Bi₂FeSbO₈ (Cmmm, no. 65) / r2SCAN+U (remark: has imaginary modes) / most imaginary phonon frequency: -236 1/cm
quartz (silicon(IV) oxide) (P3₂21, no. 154), carbon substituting for silicon adjacent to an oxygen self-interstitial / PBE0 (remark: the host may rearrange around C_Si–O_i(+2)) / binding energy E_b for C_Si⁺ + Oᵢ⁺ → (C_Si-Oᵢ)²⁺ (energy cost of separating the pair): 1.53 eV
NaPbRhF₆ (P4₂nm, no. 102) / r2SCAN shifted to the HSE06 gap / real part of the refractive index at 589 nm with the electric field perpendicular to c: 1.67 / c-axis refractive index at 589 nm: 1.69
In₆Se₃S₅ (R3m, no. 160), lead substituting for indium (next to 4 S), substitution level 1/12 / r²SCAN / electronic DOS in a window of about ±0.4 eV centered on the Fermi energy: 0.279 states/eV per atom
orthorhombic TaNi₃ (001) contact to rhombohedral AlF₃ (101̄1) / r2SCAN+rVV10 with HSE06 band edges (remark: this method failed a lab check: a barrier's change between two metals on one substrate) / n-type Schottky barrier height: 3.97 eV / p-type Schottky barrier height: 6.78 eV
niobium tetratelluride (P4/mcc, no. 124) / r2SCAN+rVV10 / imaginary part of the interband dielectric function at 0.5 eV: 25 / imaginary part of the interband dielectric function at 0.75 eV: 5.4 / imaginary part of the interband dielectric function at 1 eV: 8.0 / imaginary part of the interband dielectric function at 1.25 eV: 16 / imaginary part of the interband dielectric function at 1.5 eV: 14 / imaginary part of the interband dielectric function at 2 eV: 15
Zn₂Ti₃O₈ (P4₃32, no. 212), titanium on the zinc site / r2SCAN with HSE06 band edges (remark: further charges may be stable) / ZPL for capture of a valence-band hole (initial charge state +1): 3.92 eV / relaxation energy E_rel (hole capture, initial charge +1): 0.75 eV / average phonon energy for hole capture in charge state +1: 79 meV / lower bound on the HR factor for hole capture at charge +1: 9.5 / classical nonradiative hole-trapping barrier (defect charge +1 before capture): 3.37 eV / peak photon energy emitted if hole capture by the +1 charge state is radiative: 3.17 eV
AlBN₂ (P4̄m2, no. 115) / DD-r2SCANH / computed largest spacing between adjacent energy levels near the Fermi level: 4.749 eV / computed energy gap between occupied and unoccupied states: 4.749 eV
LiPt₂Al (112) surface (I4/mmm, no. 139) / r²SCAN / WF: 4.46 eV
Sc₃GaO (Pm3̄m, no. 221) / r²SCAN / formation enthalpy: -1.64 eV/atom
BaSr₂Ge₄ (Immm, no. 71) / r²SCAN / Ba 5p PDOS per atom integrated over occupied states: 6.0 / occupied Ba 5p band center relative to the Fermi level: -13.89 eV / Ge 4s PDOS per atom integrated over occupied states: 1.5 / occupied Ge 4s band center relative to the Fermi level: -8.50 eV / Ge 4p PDOS per atom integrated over occupied states: 3.3 / occupied Ge 4p band center relative to the Fermi level: -2.58 eV
Pd₃Zn₂Al₂ (R3̄m, no. 166) / r²SCAN / plasma frequency: 6.39 eV / v_F,rms: 10.2 ×10⁵ m/s / ρ_0 × λ: 12.7 ×10⁻¹⁶ Ω m² / minimum plasma frequency: 5.62 eV / ħω_p (max): 6.75 eV / product of bulk resistivity and mean free path (ρ_0λ) along the optimal axis: 11.3 ×10⁻¹⁶ Ω m²
BiSb7Te12 (C2/m), V on Sb's site, site 8j at 0.1 0.25 0.81, in the growth that favours it most / r2SCAN+rVV10 with HSE06 band edges (remark: further charges may be stable) / defect formation energy at mid-gap: 0.23 eV
NdCu₄Hg (F4̄3m, no. 216) / r²SCAN / formation enthalpy: -0.21 eV/atom
cubic barium difluoride, initially fluorite-type / PET-OMAD-S (machine-learned potential) / VRH shear modulus G: 22.17 GPa / Hill-averaged Young's modulus: 59.59 GPa / elastic constant C11: 91.70 GPa / elastic constant C12: 49.51 GPa / elastic constant C44: 22.92 GPa / VRH Poisson's ratio: 0.344; vs observed: shear modulus 25.16 GPa (fluorite, single crystal, 295 K, Hill average of single-crystal constants, ultrasonic pulse), Young's modulus 65.6 GPa, C11 90 GPa (300 K), C12 41.6 GPa (C1, single crystal, 300 K), C44 24.95 GPa (CaF2 type, single crystal, 295 K), Poisson's ratio 0.3
zinc monoselenide (R3m, no. 160) / r2SCAN with spin–orbit coupling / thermopower S (undoped, T = 900 K): -743 μV/K